{"formula": "β-lead difluoride (PbF2)", "case": "P = 15 GPa", "xc": "PBEsol", "lowest zone-center optical phonon frequency (negative if imaginary) [cm-1]": 187.6, "direction-averaged CLTE at 300 K [ppm/K]": 6.840, "macroscopic Grüneisen parameter at 300 K": 1.150, "Cp(300 K) [J/(mol K)]": 68.85, "entropy (298.15 K) [J/(mol K)]": 94.20, "lab value": "PbF2 (beta, Fm-3m) at ambient pressure: standard entropy 114.43 J/(mol K); PbF2 (cubic, Fm-3m) at ambient pressure: linear thermal expansion coefficient 29 10⁻⁶/K (single crystal); PbF2 (fluorite, Fm-3m) at ambient pressure: Grüneisen parameter 0.8 (low-temperature limit); PbF2 (β, Fm-3m) at ambient pressure: heat capacity 17.75 cal/(mol K) (298 K)"}
{"formula": "CaRh2", "sg": "Fd-3m", "xc": "r2SCAN+rVV10, harmonic", "band-edge frequency ratio f_upper/f_lower of the first phononic bandgap calculated with r2SCAN (1 if no gap exists)": 1, "phonon zero-point energy computed with the r2SCAN functional [meV atom⁻¹]": 28.2, "r2SCAN vibrational entropy at 298 K [J/(mol K)]": 105.3}
{"formula": "AlReGe", "sg": "No. 107", "case": "element: Ge", "xc": "r2SCAN, harmonic", "band-edge frequency ratio f_upper/f_lower of the first phononic bandgap calculated with r2SCAN (1 if no gap exists)": 1.05, "phonon zero-point energy computed with the r2SCAN functional [meV atom⁻¹]": 42.2, "r2SCAN vibrational entropy at 298 K [J/(mol K)]": 78.3, "average vibrational frequency of Ge (r2SCAN) [cm-1]": 204, "Ge-sublattice mean force constant at the r2SCAN level [N/m]": 194, "RMS displacement of Ge along one axis at 0 K (r2SCAN) [Å]": 0.0352}
{"formula": "AlBN₂", "sg": "No. 160", "xc": "PET-OMAD-S (machine-learned potential)", "entropy (298.15 K) [J/(mol K)]": 31.696}